hexagonal NiMnP (P-62m) was studied in LAK (remark: other calculations of this phase find no net moment), where its total magnetic moment equals 3.42 μB per formula unit.
Within BEEF-vdW, monoclinic Ni₃Pt₂Fe₂ (C2/m) is found to have a total magnetic moment of 8.24 μB per formula unit.
Within r2SCAN meta-GGA, monoclinic MnSrOSe (P2₁/m) is found to have a total magnetic moment of 0.00 μB per formula unit.
trigonal Ga₂Ir₂Mn (P-3m1) was studied in r2SCAN meta-GGA, where its total magnetic moment equals 0.00 μB per formula unit.
tetragonal FePd₂Ni (P4/mmm) was studied in DFT (PBEsol), where its total magnetic moment equals 4.56 μB per formula unit.
orthorhombic Sn₂Nb₂Zr₃Ge (Ima2) was studied in r2SCAN meta-GGA, where its total magnetic moment equals 0.00 μB per formula unit.
Within r²SCANh, rhombohedral WBeN₂ (R3m) is found to have a total magnetic moment of 0.00 μB per formula unit.
Within rev-vdW-DF2, monoclinic AcIBr₂ (P2₁/m) is found to have a total magnetic moment of 0.00 μB per formula unit.
Within HSE06 hybrid DFT, Mg2HfTiN4 (R-3m) is found to have a total magnetic moment of 0.00 μB per formula unit.
Within r2SCAN meta-GGA, tetragonal Al₄CoPr₂Si₂ (I4/mmm) (remark: 4f moments left out) is found to have a total magnetic moment of 0.00 μB per formula unit.
Within r2SCAN meta-GGA, monoclinic MnY₂Na₃Se₆ (C2/m) is found to have a total magnetic moment of 4.00 μB per formula unit.
Within r2SCAN meta-GGA, orthorhombic Fe₅GeSi₂ (Cmcm) is found to have a total magnetic moment of 0.00 μB per formula unit.
Mn3FeNi2 (P4/mmm) was studied in DFT (PBEsol) (remark: another spin order may be lower), where its total magnetic moment equals 11.73 μB per formula unit.
Within r²SCAN+U, Li4Ni7O14 (P-1) is found to have a total magnetic moment of 0.00 μB per formula unit.
Within r2SCAN meta-GGA, cubic CoYbH₃ (Pm-3m) is found to have a total magnetic moment of 0.00 μB per formula unit.
Within r2SCAN meta-GGA, hexagonal Y₅Si₃B (P6₃/mcm) is found to have a total magnetic moment of 0.00 μB per formula unit.
orthorhombic Ir₂Tb₃Ge₃ (Cmcm) was studied in r2SCAN meta-GGA (remark: 4f moments left out), where its total magnetic moment equals 0.00 μB per formula unit.
Within DFT (PBE), orthorhombic Al₄Pt₂Ir₂Sm₃ (Immm) (remark: 4f moments left out) is found to have a total magnetic moment of 0.00 μB per formula unit.
NpPt2Ge2 (I4/mmm) was studied in PBEsol+SOC (remark: not the ground state), where its total magnetic moment equals 3.50 μB per formula unit.
Within rev-vdW-DF2, InSe3 (P1) is found to have a total magnetic moment of 0.00 μB per formula unit.
Within r²SCAN+rVV10, cubic FeCuSr₂O₆ (Fm-3m) is found to have a total magnetic moment of 0.00 μB per formula unit.
double perovskite MgBa₂TeO₆ was studied in HSEsol, where its total magnetic moment equals 0.00 μB per formula unit.
Within r2SCAN meta-GGA, triclinic Sc₂Si₃O₉ (P-1) is found to have a total magnetic moment of 0.00 μB per formula unit.
Within r2SCAN meta-GGA, Cs2Li2CuGaS4 (Ibam) is found to have a total magnetic moment of 0.00 μB per formula unit.
Li8Zr4AsN7 (P3m1) was studied in r2SCAN meta-GGA, where its total magnetic moment equals 0.00 μB per formula unit.
Within r²SCAN+rVV10, monoclinic V₂BeSi₂₁O₄₈ (C2) is found to have a total magnetic moment of 0.00 μB per formula unit.
Within r²SCANh, Sr2TaN3 (C2/c) is found to have a total magnetic moment of 0.00 μB per formula unit.
orthorhombic Mn₃Ti₃Sc₂P₄ (Pmm2) was studied in DFT-LDA (remark: another spin order may be lower), where its total magnetic moment equals 5.21 μB per formula unit.
orthorhombic HgBaSe₂ (Pmc2₁) was studied in r²SCAN+rVV10, where its total magnetic moment equals 0.00 μB per formula unit.
trigonal FeBr₂ (P-3m1) was studied in r²SCAN0, where its total magnetic moment equals 4.00 μB per formula unit.
hexagonal V₂CrTe₃ (P6₃/mcm) was studied in r²SCAN+rVV10, where its total magnetic moment equals 4.00 μB per formula unit.
MnFeAl4O8 (I-4m2) was studied in r2SCAN meta-GGA (remark: another spin order may be lower), where its total magnetic moment equals 0.99 μB per formula unit.